We ran r2SCAN on Ag8AuZn2 [C2/m] and found that its mean interband ε2 from 800 to 2500 nm is 22.

When VW5Mo6 [Immm] is calculated with r2SCAN, the mean interband ε2 from 800 to 2500 nm is 27.

We ran r2SCAN on FeRh3Ga2 [P-3m1] and found that its mean interband ε2 from 800 to 2500 nm is 22.

We ran r2SCAN on ScMgIn2 [P4/mmm] and found that its mean interband ε2 from 800 to 2500 nm is 23.

When Sr2Cu6Sb5 [I4/mmm] is calculated with r2SCAN, the mean interband ε2 from 800 to 2500 nm is 15.

When Y4GaSe3 [Cmmm] is calculated with r2SCAN, the mean interband ε2 from 800 to 2500 nm is 14.

We ran r2SCAN on Pd12InGa3 [P4/mmm] and found that its mean interband ε2 from 800 to 2500 nm is 27.

When Zr2Ga [I4/mcm] is calculated with r2SCAN, the mean interband ε2 from 800 to 2500 nm is 31.

We ran r2SCAN on ZrPd2Au2 [C2/m] and found that its mean interband ε2 from 800 to 2500 nm is 24.

We ran r2SCAN on Y2HfPt3Si4 [P-4m2] and found that its mean interband ε2 from 800 to 2500 nm is 27.

When CrB-type strontium monosilicide is calculated with r2SCAN, the mean interband ε2 from 800 to 2500 nm is 9.1.

We ran r2SCAN on ZrPt4In [Cmcm] and found that its mean interband ε2 from 800 to 2500 nm is 28.